crystal  space group  functional  result
Ir3Ru2La8  No. 12  r2SCAN meta-GGA  mean Bader charge on lanthanum atoms 1.13 e; mean Bader charge on ruthenium atoms -1.77 e; mean Bader charge on iridium atoms -1.84 e
Ba5GeBr5  No. 12  r2SCAN+rVV10  mean Bader charge on barium atoms 1.31 e; mean Bader charge on germanium atoms -2.19 e; mean Bader charge on bromine atoms -0.87 e
Tl2NaF7  No. 166  r2SCAN meta-GGA  mean Bader charge on sodium atoms 0.92 e; mean Bader charge on thallium atoms 1.99 e; mean Bader charge on fluorine atoms -0.70 e
BiSc4SbTe2  No. 10  r2SCAN+rVV10  mean Bader charge on scandium atoms 1.55 e; mean Bader charge on bismuth atoms -1.60 e; mean Bader charge on antimony atoms -1.74 e; mean Bader charge on tellurium atoms -1.43 e
Cu2RhMg2  No. 166  r2SCAN meta-GGA  mean Bader charge on magnesium atoms 1.56 e; mean Bader charge on rhodium atoms -1.81 e; mean Bader charge on copper atoms -0.66 e
PdLa3O  No. 62  r2SCAN meta-GGA  mean Bader charge on lanthanum atoms 1.15 e; mean Bader charge on palladium atoms -2.00 e; mean Bader charge on oxygen atoms -1.45 e
CaAc2H8  Immm  r2SCAN meta-GGA  mean Bader charge on calcium atoms 1.53 e; mean Bader charge on actinium atoms 1.99 e; mean Bader charge on hydrogen atoms -0.69 e
In5Au3Ca2  No. 36  r2SCAN meta-GGA  mean Bader charge on calcium atoms 1.41 e; mean Bader charge on gold atoms -1.30 e; mean Bader charge on indium atoms 0.22 e
SnZr2Th  No. 63  r2SCAN meta-GGA  mean Bader charge on thorium atoms 1.24 e; mean Bader charge on zirconium atoms 0.40 e; mean Bader charge on tin atoms -1.87 e
Mn2BiI8  No. 12  r2SCAN+U+rVV10  mean Bader charge on bismuth atoms 1.19 e; mean Bader charge on manganese atoms 1.15 e; mean Bader charge on iodine atoms -0.44 e
Ni2Y2La  No. 15  r2SCAN meta-GGA  mean Bader charge on lanthanum atoms 0.71 e; mean Bader charge on yttrium atoms 1.34 e; mean Bader charge on nickel atoms -1.70 e
GaAgBa2  No. 123  r2SCAN meta-GGA  mean Bader charge on barium atoms 1.11 e; mean Bader charge on silver atoms -1.01 e; mean Bader charge on gallium atoms -1.21 e
BiSn2La  No. 123  r2SCAN+rVV10  mean Bader charge on lanthanum atoms 1.38 e; mean Bader charge on tin atoms -0.41 e; mean Bader charge on bismuth atoms -0.57 e
Na3LaAc2Te6  C2/m  r2SCAN+rVV10  mean Bader charge on sodium atoms 0.86 e; mean Bader charge on lanthanum atoms 1.76 e; mean Bader charge on actinium atoms 1.91 e; mean Bader charge on tellurium atoms -1.36 e
Ti3AlRbO8  No. 8  r2SCAN meta-GGA  mean Bader charge on rubidium atoms 0.88 e; mean Bader charge on aluminum atoms 2.59 e; mean Bader charge on titanium atoms 2.35 e; mean Bader charge on oxygen atoms -1.31 e
CuPdHfSc  No. 216  r2SCAN meta-GGA  mean Bader charge on scandium atoms 1.57 e; mean Bader charge on hafnium atoms 1.48 e; mean Bader charge on palladium atoms -1.88 e; mean Bader charge on copper atoms -1.17 e
Ga4ZnPt2  No. 166  r2SCAN meta-GGA  mean Bader charge on platinum atoms -1.32 e; mean Bader charge on zinc atoms 0.30 e; mean Bader charge on gallium atoms 0.58 e
Li4NiRuO6  C2  r2SCAN+U  mean Bader charge on lithium atoms 0.90 e; mean Bader charge on nickel atoms 1.41 e; mean Bader charge on ruthenium atoms 2.10 e; mean Bader charge on oxygen atoms -1.19 e
Pu2RbCs3Br9  No. 12  r2SCAN+U  mean Bader charge on cesium atoms 0.89 e; mean Bader charge on rubidium atoms 0.86 e; mean Bader charge on plutonium atoms 1.73 e; mean Bader charge on bromine atoms -0.78 e
Mg2KRbP2  No. 99  r2SCAN+rVV10  mean Bader charge on rubidium atoms 0.72 e; mean Bader charge on potassium atoms 0.76 e; mean Bader charge on magnesium atoms 1.60 e; mean Bader charge on phosphorus atoms -2.33 e
UNaK2Br6  No. 14  r2SCAN+U  mean Bader charge on potassium atoms 0.87 e; mean Bader charge on sodium atoms 0.88 e; mean Bader charge on uranium atoms 2.02 e; mean Bader charge on bromine atoms -0.77 e
Heusler InNi2Mg  -  r2SCAN meta-GGA  mean Bader charge on magnesium atoms 1.59 e; mean Bader charge on nickel atoms -0.79 e; mean Bader charge on indium atoms -0.01 e
PbBa3O4  No. 12  r2SCAN meta-GGA  mean Bader charge on barium atoms 1.51 e; mean Bader charge on lead atoms 1.07 e; mean Bader charge on oxygen atoms -1.40 e
SnCuIrTi  No. 216  r2SCAN meta-GGA  mean Bader charge on titanium atoms 1.45 e; mean Bader charge on iridium atoms -1.73 e; mean Bader charge on copper atoms -0.12 e; mean Bader charge on tin atoms 0.40 e